DFT results

orthorhombic TlPb2NpO8 [Cmmm]
functional: r²SCAN
plasma energy ħω_p: 2.00 eV
r.m.s. Fermi speed: 3.74 ×10⁵ m/s
bulk resistivity × electron mean free path: 49.0 ×10⁻¹⁶ Ω m²
min. plasma freq.: 1.54 eV
maximum plasma frequency: 2.46 eV
resistivity × MFP along the best axis: 31.9 ×10⁻¹⁶ Ω m²

double perovskite La2NiTiO6, (0 1 0) facet, slab thickness = 8.3 Å
functional: r²SCAN+rVV10
valence band maximum below the vacuum level: 5.5 eV